r2SCAN+U predicts that CoFeAlO4 [P4122] (at 300 K) has an intragrain lattice thermal conductivity along a for a grain size of 100 nm of 7.8 W/(m K), a κ$_L$ ∥ b (within one 100 nm grain) of 7.8 W/(m K) and an intragrain lattice thermal conductivity along c for a grain size of 100 nm of 8.7 W/(m K).
r2SCAN+U predicts that Mn2Pd3O8 [C2/m] (at 600 K) has an intragrain lattice thermal conductivity along a for a grain size of 100 nm of 3.1 W/(m K), a κ$_L$ ∥ b (within one 100 nm grain) of 6.3 W/(m K) and an intragrain lattice thermal conductivity along c for a grain size of 100 nm of 6.4 W/(m K).
r2SCAN+rVV10 predicts that BaSr$_4$Te$_5$ [I4/mmm] (at 300 K) has an intragrain lattice thermal conductivity along a for a grain size of 100 nm of 5.6 W/(m K), a κ$_L$ ∥ b (within one 100 nm grain) of 5.6 W/(m K) and an intragrain lattice thermal conductivity along c for a grain size of 100 nm of 2.9 W/(m K).
r2SCAN+U predicts that Mn$_3$O$_8$Sn [P6$_3$mc] (at 300 K) has an intragrain lattice thermal conductivity along a for a grain size of 100 nm of 12 W/(m K), a κ$_L$ ∥ b (within one 100 nm grain) of 12 W/(m K) and an intragrain lattice thermal conductivity along c for a grain size of 100 nm of 8.6 W/(m K).
r2SCAN gives AlInN$_2$ [I$\bar{4}$2d] (at 600 K) an intragrain lattice thermal conductivity along a for a grain size of 100 nm of 9.6 W/(m K), a κ$_L$ ∥ b (within one 100 nm grain) of 9.6 W/(m K) and an intragrain lattice thermal conductivity along c for a grain size of 100 nm of 9.0 W/(m K).
r2SCAN+rVV10 gives Bi$_3$Ca$_5$F [I4/mcm] (at 300 K) an intragrain lattice thermal conductivity along a for a grain size of 100 nm of 0.82 W/(m K), a κ$_L$ ∥ b (within one 100 nm grain) of 0.82 W/(m K) and an intragrain lattice thermal conductivity along c for a grain size of 100 nm of 0.90 W/(m K).
r2SCAN predicts that Ca$_2$N$_3$P [Cmce] (at 600 K) has an intragrain lattice thermal conductivity along a for a grain size of 100 nm of 4.2 W/(m K), a κ$_L$ ∥ b (within one 100 nm grain) of 2.6 W/(m K) and an intragrain lattice thermal conductivity along c for a grain size of 100 nm of 3.1 W/(m K).
r2SCAN gives zinc tin phosphide [P$\bar{4}$m2] (at 600 K) an intragrain lattice thermal conductivity along a for a grain size of 100 nm of 9.4 W/(m K), a κ$_L$ ∥ b (within one 100 nm grain) of 9.4 W/(m K) and an intragrain lattice thermal conductivity along c for a grain size of 100 nm of 7.6 W/(m K).
r2SCAN+U+rVV10 gives CdCl2-type NiCl2 [R-3m] (at 300 K) an intragrain lattice thermal conductivity along a for a grain size of 100 nm of 11 W/(m K), a κ$_L$ ∥ b (within one 100 nm grain) of 11 W/(m K) and an intragrain lattice thermal conductivity along c for a grain size of 100 nm of 0.88 W/(m K).
r2SCAN predicts that terbium metaborate [Pbcn] (at 300 K) has an intragrain lattice thermal conductivity along a for a grain size of 100 nm of 2.6 W/(m K), a κ$_L$ ∥ b (within one 100 nm grain) of 3.4 W/(m K) and an intragrain lattice thermal conductivity along c for a grain size of 100 nm of 7.3 W/(m K).
r2SCAN predicts that metavariscite-type InPO$_4$·2H$_2$O (at 300 K) has an intragrain lattice thermal conductivity along a for a grain size of 100 nm of 1.8 W/(m K) and an intragrain lattice thermal conductivity along c for a grain size of 100 nm of 1.8 W/(m K).
r2SCAN predicts that AgF$_6$IrMg [P$\bar{3}$1c] (at 600 K) has an intragrain lattice thermal conductivity along a for a grain size of 100 nm of 1.3 W/(m K), a κ$_L$ ∥ b (within one 100 nm grain) of 1.3 W/(m K) and an intragrain lattice thermal conductivity along c for a grain size of 100 nm of 0.53 W/(m K).
r2SCAN gives barium titanate [C2/c] (at 300 K) an intragrain lattice thermal conductivity along a for a grain size of 100 nm of 1.1 W/(m K), a κ$_L$ ∥ b (within one 100 nm grain) of 1.1 W/(m K) and an intragrain lattice thermal conductivity along c for a grain size of 100 nm of 2.2 W/(m K).
r2SCAN+rVV10 predicts that K3Au3As2 [R-3m] (at 300 K) has an intragrain lattice thermal conductivity along a for a grain size of 100 nm of 0.55 W/(m K), a κ$_L$ ∥ b (within one 100 nm grain) of 0.55 W/(m K) and an intragrain lattice thermal conductivity along c for a grain size of 100 nm of 0.47 W/(m K).
r2SCAN predicts that Ba$_3$O$_9$Sb$_2$Zn [P$\bar{3}$m1] (at 600 K) has an intragrain lattice thermal conductivity along a for a grain size of 100 nm of 1.9 W/(m K), a κ$_L$ ∥ b (within one 100 nm grain) of 1.9 W/(m K) and an intragrain lattice thermal conductivity along c for a grain size of 100 nm of 1.6 W/(m K).
r2SCAN+rVV10 gives O$_{13}$Sc$_2$Te$_5$ [P$\bar{1}$] (at 300 K) an intragrain lattice thermal conductivity along a for a grain size of 100 nm of 2.1 W/(m K), a κ$_L$ ∥ b (within one 100 nm grain) of 1.5 W/(m K) and an intragrain lattice thermal conductivity along c for a grain size of 100 nm of 1.3 W/(m K).